First-principles data

HgZn<sub>2</sub>Sb<sub>3</sub> (P2<sub>1</sub>/c), temperature: 600, bands: hse06, carriers: holes, doping: 19
functional: AMSET without the carriers' screening of phonons (r²SCAN's bands fitted to HSE06's, with spin-orbit coupling)
polar optical phonon (POP) fraction of intrinsic hole scattering at 600 K: 92 %
polar optical phonon scattering rate of holes in the pure crystal at 600 K: 30.9 per ps
AMSET-predicted p-type electrical conductivity at a carrier density of 10¹⁹ cm⁻³ and T = 600 K: 212 S/cm
AMSET thermopower at 600 K for 10¹⁹ cm⁻³ hole doping: 310 uV/K

BiInO<sub>3</sub> (Pna2<sub>1</sub>)
functional: AMSET without the carriers' screening of phonons (r²SCAN's bands fitted to HSE06's, with spin-orbit coupling)
polar optical phonon (POP) fraction of intrinsic hole scattering at 600 K: 91 %
thermoelectric power factor (PF) anisotropy ratio, best/worst axis, with hole doping optimized for the best axis (AMSET, T = 600 K): 1.4
p-type PF_max (AMSET, best axis, 600 K): 3.4 μW/(cm K²)
AMSET-predicted p-type electrical conductivity at a carrier density of 10¹⁹ cm⁻³ and T = 600 K: 1 S/cm
hole mobility at p = 10¹⁹ cm⁻³ and 600 K (AMSET): 0.0 cm2/V·s

Cu2MgSnTe4 (I-42m)
functional: AMSET without the carriers' screening of phonons (r²SCAN's bands fitted to HSE06's, with spin-orbit coupling)
polar optical phonon (POP) fraction of intrinsic hole scattering at 600 K: 88 %
thermoelectric power factor (PF) anisotropy ratio, best/worst axis, with hole doping optimized for the best axis (AMSET, T = 600 K): 1.0
p-type PF_max (AMSET, best axis, 600 K): 31.7 μW/(cm K²)
AMSET-predicted p-type electrical conductivity at a carrier density of 10¹⁹ cm⁻³ and T = 600 K: 114 S/cm
hole mobility at p = 10¹⁹ cm⁻³ and 600 K (AMSET): 71 cm2/V·s

half-Heusler ThPtSn
functional: AMSET without the carriers' screening of phonons (r²SCAN's bands fitted to HSE06's, with spin-orbit coupling)
polar optical phonon (POP) fraction of intrinsic hole scattering at 600 K: 83 %
thermoelectric power factor (PF) anisotropy ratio, best/worst axis, with hole doping optimized for the best axis (AMSET, T = 600 K): 1.0
p-type PF_max (AMSET, best axis, 600 K): 175.6 μW/(cm K²)
AMSET-predicted p-type electrical conductivity at a carrier density of 10¹⁹ cm⁻³ and T = 600 K: 206 S/cm
hole mobility at p = 10¹⁹ cm⁻³ and 600 K (AMSET): 129 cm2/V·s